Computed values

Calculations on rhombohedral KIn₂Cu₃P₂ (space group R3̄m) with r2SCAN yield a cell volume V (hexagonal axes) of 488.8 Å³, a number of formula units Z of 3 and a volume per atom of 20.37 Å³.
With PBE, we obtain for trigonal TiVCN (space group P3m1) a cell volume of 37.48 Å³, a number of atoms in the cell of 4 and a volume per atom of 9.371 Å³.
With PBE, we obtain for rhombohedral TlBiS₂ (space group R3̄m) a unit cell volume (hexagonal axes) of 337.5 Å³ and a number of atoms in the cell of 12.
Calculations on trigonal RbNaZrF₆ (space group P312) with LDA yield a unit cell volume (9 atoms) of 151.3 Å³ and a volume per atom of 16.81 Å³.
With SevenNet-l3i5 (machine-learned potential), we obtain for tetragonal Ta₃W₂Co (space group P4/mmm) a volume of the conventional unit cell (Z = 1) of 96.81 Å³.
With r²SCAN+rVV10, we obtain for Cu5Sn2Te7 (space group C2) a unit cell volume of 771.7 Å³, a number of atoms in the cell of 28 and a volume per atom of 27.56 Å³.
Calculations on D024 ZrPt₃ (space group P6₃/mmc) with PET-OMAD-S (machine-learned potential) yield a conventional cell volume (16 atoms) of 255.1 Å³ and a volume per atom of 15.94 Å³.
Calculations on triclinic NiHf₁₁O₂₄ (space group P1̄) with r2SCAN yield a cell volume of 818.6 Å³ and a number of formula units Z of 2.
Calculations on Sb2Te3 (space group C2/m) with r²SCAN+D4 yield a cell volume of 676.0 Å³, a number of atoms in the cell of 20 and a volume per atom of 33.80 Å³.
With r2SCAN, we obtain for baddeleyite TiO₂ a unit cell volume (Z = 4) of 116.0 Å³.
With PET-OMat-S (machine-learned potential), we obtain for cubic RuTe₂ (space group Pa3̄) a unit cell volume of 268.8 Å³ and a number of atoms in the cell of 12.
With PBEsol, we obtain for tetragonal FePd₄Ni₄ (space group I4/mmm) a unit cell volume (18 atoms) of 225.3 Å³.
With r2SCAN, we obtain for tetragonal SrNbN₂ (space group P4/nmm) a cell volume V of 126.6 Å³ and a number of atoms in the cell of 8.
Calculations on hexagonal Cr₂CN (space group P6̄m2) with PBEsol yield a unit cell volume of 31.56 Å³ and a number of formula units Z of 1.
Calculations on cubic CaTiIrGa (space group F4̄3m) with r2SCAN yield a cell volume (Z = 4) of 265.1 Å³.
Calculations on monoclinic Pt₃PdCoNiSi₆ (space group Pm) with PBEsol yield a volume of the conventional unit cell (Z = 1) of 158.7 Å³.
Calculations on trigonal La₂MgAu₄Sn (space group P3̄m1) with r2SCAN yield a conventional cell volume of 190.2 Å³ and a number of formula units Z of 1.
Calculations on trigonal Al₄N₃P (space group P3m1) with PBEsol yield a cell volume (8 atoms) of 99.84 Å³.
With PBEsol, we obtain for rhombohedral Sr₃Ta₂O₈ (space group R3̄m) a cell volume (hexagonal axes) of 607.5 Å³, a number of atoms in the cell of 39 and a volume per atom of 15.58 Å³.
Calculations on triclinic Ta₃NbN₄O₄ (space group P1) with SevenNet-l3i5+D3(BJ) (machine-learned potential) yield a conventional cell volume of 163.9 Å³ and a number of formula units Z of 1.
Calculations on TiIrCuAl5 (space group P3m1) with PBEsol yield a unit cell volume (8 atoms) of 122.5 Å³.
With PBEsol, we obtain for cubic CaNiH₃ (space group Pm3̄m) a unit cell volume (Z = 1) of 42.10 Å³.
Calculations on cubic TaCoNiGa (space group F4̄3m) with MS2 (remark: doubtful: a missing or small moment may come from starting with too little spin, or none) yield a unit cell volume of 204.2 Å³ and a number of atoms in the cell of 16.
With r²SCAN+rVV10, we obtain for monoclinic BaBiAlS₄ (space group P2₁/c) a conventional cell volume of 736.7 Å³, a number of atoms in the cell of 28 and a volume per atom of 26.31 Å³.